{"compound": "triclinic Ba3 O4 P2 Se4", "space_group": "#2", "method": "r2SCAN meta-GGA", "C45 [GPa]": -0.8, "C46 [GPa]": -1.1, "C56 [GPa]": -1.5}
{"compound": "Ba2MgP2", "space_group": "Ibam", "method": "r²SCAN+rVV10", "C11 [GPa]": 62.3, "C12 [GPa]": 39.7, "C13 [GPa]": 29.8, "C22 [GPa]": 85.0, "C23 [GPa]": 18.7, "C33 [GPa]": 83.9}
{"compound": "Au2Zn3", "space_group": "Cmcm", "method": "r2SCAN meta-GGA", "C44 [GPa]": 19.8, "C55 [GPa]": 43.3, "C66 [GPa]": 33.9}
{"compound": "trigonal Ag1 Te2 Tm1", "space_group": "#164", "method": "r²SCAN+rVV10", "C11 [GPa]": 89.7, "C12 [GPa]": 40.1, "C13 [GPa]": 40.3, "C33 [GPa]": 90.6, "C44 [GPa]": 19.9, "C14 [GPa]": 5.5}
{"compound": "orthorhombic Mo2 N6 Sr3", "space_group": "#44", "method": "r2SCAN meta-GGA", "C11 [GPa]": 193, "C12 [GPa]": 59.8, "C13 [GPa]": 75.9, "C22 [GPa]": 186, "C23 [GPa]": 68.7, "C33 [GPa]": 50.0}
{"compound": "orthorhombic Mn2 O5 Sr2", "space_group": "#55", "method": "r²SCAN+U", "C44 [GPa]": 84.6, "C55 [GPa]": 93.4, "C66 [GPa]": 86.2}
{"compound": "tetragonal Cu1 O12 Sr4 W2 Zn1", "space_group": "#83", "method": "r2SCAN meta-GGA", "C11 [GPa]": 257, "C12 [GPa]": 83.3, "C13 [GPa]": 119, "C33 [GPa]": 180, "C44 [GPa]": 51.5, "C66 [GPa]": 23.7}
{"compound": "orthorhombic In4 Mg4 Sr3", "space_group": "#71", "method": "r2SCAN meta-GGA", "C44 [GPa]": 19.2, "C55 [GPa]": 24.0, "C66 [GPa]": 34.9}